DFT results

r2SCAN predicts that LaZn3Ga3 [P21/m] has a Ga 4s orbital occupancy per atom of 1.3, a barycentre of the filled part of the Ga 4s band referenced to the Fermi energy of -6.54 eV, a Ga 4p orbital occupancy per atom of 2.6 and a barycentre of the filled part of the Ga 4p band referenced to the Fermi energy of -3.14 eV.
r2SCAN predicts that rubidium tetraperoxotantalate [I-42m, tetragonal] has an average Bader volume per Rb atom of 25.3 Å^3, an average Bader volume per Ta atom of 9.0 Å^3 and an average Bader volume per O atom of 14.5 Å^3.
r2SCAN predicts that BaCu2Au3 [P6/mmm] has a calculated band gap with SOC of 0.00 eV.
r2SCAN gives Eu4Sb2O [I4/mmm, tetragonal] (under biaxial strain of +1.6% in the (001) plane) a magnetization M of 4.0 Bohr magnetons per atom.
PBE predicts that dilithium tungstate-I has a formation energy of -2.3 eV atom⁻¹. In experiments on Li2WO4 (R-3), the formation enthalpy is -1603.7 kJ/mol, or -2.3745 eV/atom (hexagonal, 298 K).
r2SCAN predicts that rock-salt vanadium(III) nitride [Fm-3m, cubic] has an average on-site plus induced spin moment μs per V of 1.26 Bohr magnetons.
r2SCAN predicts that the (H_i–O_i) defect complex in hafnium zirconate [Pc, monoclinic] (alloy in an ordered configuration) has an Eb ((H_i-O_i)• from H_i• + O_i×, energy cost of separating the pair) of 0.05 eV, an Eb ((H_i-O_i)′ from H_i• + O_i′′, energy cost of separating the pair) of 0.72 eV and an Eb ((H_i-O_i)′′′ from H_i′ + O_i′′, energy cost of separating the pair) of 0.38 eV.
MACE-MPA-0 (machine-learned potential) gives Pt5Zn3 [R-3m, rhombohedral] a C44 of 56.89 GPa, a Poisson's ratio νH in the Hill approximation of 0.362, a longitudinal sound speed in the polycrystalline material of 4.142 km s⁻¹, a polycrystalline shear wave velocity of 1.927 km s⁻¹ and a ΘD (elastic) of 262.1 K.
r2SCAN gives Sr5Zn2 [C2/c, monoclinic] an energy above the convex hull of 23 meV atom⁻¹, an atomization energy per atom of 1.79 eV atom⁻¹ and a mass density of 3.23 g/cm3.
r2SCAN + SOC gives BaSi6ON8 [Imm2, orthorhombic] a valence-band spin splitting of 0.00 meV and a spin-orbit-induced spin splitting in the conduction band of 0.00 meV.
r2SCAN+rVV10 predicts that Ba4BiI3 [P2/c, monoclinic] has an ωp of 3.03 eV, a Fermi-surface rms average of vF of 5.68 ×10⁵ m/s, an electrical resistivity times electron MFP of 31.7 ×10⁻¹⁶ Ω m², a lowest Drude plasma frequency of 2.67 eV, a largest principal plasma frequency of 3.28 eV and a ρλ product along the best axis of 27.8 ×10⁻¹⁶ Ω m².
CHGNet 0.3.0 (machine-learned potential) predicts that Ba4Zr3S10 [I4/mmm] (+1.5% uniaxial strain along [110]) has a strain-induced change in total energy of 0.886 meV atom⁻¹ and a uniaxial stress (tension positive) of 0.643 GPa.
r2SCAN predicts that orthorhombic PtSi [Pnma] has a modulus of rigidity (G) of 76 GPa and a Young's modulus (Y) of 202 GPa.
r2SCAN gives YMgTl (10-10) [P-62m, hexagonal] (Tl termination above Y) a work function of 3.9 eV.
r2SCAN predicts that disodium ditungstate [Ima2, orthorhombic] has a max. k_t² of 19.9 %, a largest d33 over all crystal orientations of 41.1 pC/N, a highest longitudinal piezoelectric stress constant of 3.53 C/m², a largest thin-film transverse piezoelectric coefficient e31,f of 5.18 C/m², a maximum piezoelectric voltage constant g33 of 75.7 mV m/N and a maximum piezoelectric energy-harvesting FOM (e31,f)²/(ε_0ε_r) of 67.6 GPa.
r2SCAN+U+rVV10 predicts that Cs2TlCrCl6 [Fm-3m] has a minimum chromium–chlorine bond distance d_min of 2.36 angstrom, a minimum thallium–chlorine bond distance d_min of 2.97 angstrom and a minimum cesium–chlorine bond distance d_min of 3.78 angstrom.